{"formula": "Ca4SiS2", "sg": "Cmcm", "xc": "r2SCAN", "ΔE_f [eV/atom]": -1.52}
{"formula": "FrAs4O6Cl", "sg": "P6/mmm", "xc": "r2SCAN+rVV10", "ΔE_f [eV/atom]": -1.48}
{"formula": "Y6Ru2Al", "sg": "Immm", "xc": "r2SCAN", "ΔE_f [eV/atom]": -0.34}
{"formula": "CdHg₂S₃", "sg": "Imm2, orthorhombic", "xc": "r2SCAN+SOC", "remark": "doubtful: it includes the strain energy of another functional's geometry", "ΔE_f [eV/atom]": -0.44}
{"formula": "ScZr₁₁", "sg": "P6/mmm, hexagonal", "xc": "r2SCAN", "ΔE_f [eV/atom]": 0.04}
{"formula": "TaHSe", "sg": "R-3m, rhombohedral", "xc": "rev-vdW-DF2", "ΔE_f [eV/atom]": -0.47}
{"formula": "AgGaSeS", "sg": "Cc, monoclinic", "xc": "HSE06", "ΔE_f [eV/atom]": -0.61}
{"formula": "RbCdVBr₆", "sg": "C2, monoclinic", "xc": "r2SCAN+U+rVV10", "ΔE_f [eV/atom]": -1.23}
{"formula": "Fr₂PaOCl₅", "sg": "I4mm, tetragonal", "xc": "r2SCAN+rVV10", "ΔE_f [eV/atom]": -2.53}
{"formula": "ZnGeF₆", "sg": "P-31c, trigonal", "xc": "LDA", "remark": "doubtful: it includes the strain energy of another functional's geometry", "ΔE_f [eV/atom]": -2.73}
{"formula": "SrAg₃Cd₂", "sg": "P6/mmm, hexagonal", "xc": "r2SCAN", "ΔE_f [eV/atom]": -0.23}
{"formula": "BiTi₂O₅", "sg": "Pbam, orthorhombic", "xc": "r2SCAN+U+rVV10", "ΔE_f [eV/atom]": -2.69}